Calculated properties

According to r2SCAN, Au₆Ag₆Ba (#71) has an intensity reflection coefficient at 450 nm of 52 %, an intensity reflection coefficient at 550 nm of 72 %, an intensity reflection coefficient at 633 nm of 75 % and an intensity reflection coefficient at 650 nm of 75 %. At the r2SCAN level, Ca3PtGa3Si2 (P-62m) shows an intensity reflection coefficient at 450 nm of 55 %, an intensity reflection coefficient at 550 nm of 56 %, an intensity reflection coefficient at 633 nm of 53 % and an intensity reflection coefficient at 650 nm of 53 %. According to r2SCAN, Zn₂ZrSc (#123) has an intensity reflection coefficient at 450 nm of 51 %, an intensity reflection coefficient at 550 nm of 53 %, an intensity reflection coefficient at 633 nm of 53 % and an intensity reflection coefficient at 650 nm of 53 %. At the r2SCAN level, Zn₂Ca₂BaGe₂ (#166) shows an intensity reflection coefficient at 450 nm of 50 %, an intensity reflection coefficient at 550 nm of 46 %, an intensity reflection coefficient at 633 nm of 39 % and an intensity reflection coefficient at 650 nm of 38 %. According to r2SCAN, AlMgSi (#62) has an intensity reflection coefficient at 450 nm of 66 %, an intensity reflection coefficient at 550 nm of 55 %, an intensity reflection coefficient at 633 nm of 55 % and an intensity reflection coefficient at 650 nm of 56 %. According to r2SCAN, ordered ScSe₀.₈S₀.₂ (#71) has an intensity reflection coefficient at 450 nm of 5 %, an intensity reflection coefficient at 550 nm of 50 %, an intensity reflection coefficient at 633 nm of 64 % and an intensity reflection coefficient at 650 nm of 66 %. At the r2SCAN+rVV10 level, PtAsBr (P42/mmc) shows an intensity reflection coefficient at 450 nm of 46 %, an intensity reflection coefficient at 550 nm of 47 %, an intensity reflection coefficient at 633 nm of 47 % and an intensity reflection coefficient at 650 nm of 47 %. According to r2SCAN, Zn₁₁Nd₃ (#71) has an intensity reflection coefficient at 450 nm of 59 %, an intensity reflection coefficient at 550 nm of 57 %, an intensity reflection coefficient at 633 nm of 61 % and an intensity reflection coefficient at 650 nm of 61 %. According to r2SCAN, ZnPtPd₆ (#123) has an intensity reflection coefficient at 450 nm of 61 %, an intensity reflection coefficient at 550 nm of 67 %, an intensity reflection coefficient at 633 nm of 71 % and an intensity reflection coefficient at 650 nm of 72 %. At the r2SCAN+rVV10 level, La₈P₃OS₄ (#166) shows an intensity reflection coefficient at 450 nm of 24 %, an intensity reflection coefficient at 550 nm of 14 %, an intensity reflection coefficient at 633 nm of 6 % and an intensity reflection coefficient at 650 nm of 5 %. At the r2SCAN level, Pt₃Si (#127) shows an intensity reflection coefficient at 450 nm of 51 %, an intensity reflection coefficient at 550 nm of 56 %, an intensity reflection coefficient at 633 nm of 58 % and an intensity reflection coefficient at 650 nm of 58 %. At the r2SCAN+rVV10 level, Bi₅InNb₃ (#191) shows an intensity reflection coefficient at 450 nm of 53 %, an intensity reflection coefficient at 550 nm of 51 %, an intensity reflection coefficient at 633 nm of 48 % and an intensity reflection coefficient at 650 nm of 48 %. At the r2SCAN level, ordered Ca₂Mg₀.₅Zn₀.₅ (#123) shows an intensity reflection coefficient at 450 nm of 51 %, an intensity reflection coefficient at 550 nm of 67 %, an intensity reflection coefficient at 633 nm of 79 % and an intensity reflection coefficient at 650 nm of 80 %. According to r2SCAN, NbLaB₄ (#191) has an intensity reflection coefficient at 450 nm of 57 %, an intensity reflection coefficient at 550 nm of 53 %, an intensity reflection coefficient at 633 nm of 55 % and an intensity reflection coefficient at 650 nm of 55 %. At the r2SCAN level, Cu₄IrZr (#216) shows an intensity reflection coefficient at 450 nm of 57 %, an intensity reflection coefficient at 550 nm of 53 %, an intensity reflection coefficient at 633 nm of 47 % and an intensity reflection coefficient at 650 nm of 46 %. At the r2SCAN+rVV10 level, AuInTe (P3m1) shows an intensity reflection coefficient at 450 nm of 67 %, an intensity reflection coefficient at 550 nm of 57 %, an intensity reflection coefficient at 633 nm of 58 % and an intensity reflection coefficient at 650 nm of 59 %. According to r2SCAN, InCu₃Sc₄ (#166) has an intensity reflection coefficient at 450 nm of 42 %, an intensity reflection coefficient at 550 nm of 39 %, an intensity reflection coefficient at 633 nm of 42 % and an intensity reflection coefficient at 650 nm of 43 %. At the r2SCAN level, In₂IrLa₄ (#12) shows an intensity reflection coefficient at 450 nm of 44 %, an intensity reflection coefficient at 550 nm of 52 %, an intensity reflection coefficient at 633 nm of 52 % and an intensity reflection coefficient at 650 nm of 52 %. According to r2SCAN, In₅Zn₂Zr₄ (#10) has an intensity reflection coefficient at 450 nm of 50 %, an intensity reflection coefficient at 550 nm of 52 %, an intensity reflection coefficient at 633 nm of 53 % and an intensity reflection coefficient at 650 nm of 53 %. At the r2SCAN level, AlAuZr₂ (#139) shows an intensity reflection coefficient at 450 nm of 46 %, an intensity reflection coefficient at 550 nm of 43 %, an intensity reflection coefficient at 633 nm of 47 % and an intensity reflection coefficient at 650 nm of 48 %. According to r2SCAN, CuNi₃ (#221) has an intensity reflection coefficient at 450 nm of 60 %, an intensity reflection coefficient at 550 nm of 64 %, an intensity reflection coefficient at 633 nm of 68 % and an intensity reflection coefficient at 650 nm of 69 %. At the r2SCAN level, Co2NiRh5 (I4/mmm) shows an intensity reflection coefficient at 450 nm of 71 %, an intensity reflection coefficient at 550 nm of 74 %, an intensity reflection coefficient at 633 nm of 74 % and an intensity reflection coefficient at 650 nm of 74 %. At the r2SCAN level, Au₂LaBa (#11) shows an intensity reflection coefficient at 450 nm of 32 %, an intensity reflection coefficient at 550 nm of 52 %, an intensity reflection coefficient at 633 nm of 57 % and an intensity reflection coefficient at 650 nm of 58 %. According to r2SCAN, TlSc₃B (#221) has an intensity reflection coefficient at 450 nm of 38 %, an intensity reflection coefficient at 550 nm of 47 %, an intensity reflection coefficient at 633 nm of 39 % and an intensity reflection coefficient at 650 nm of 41 %.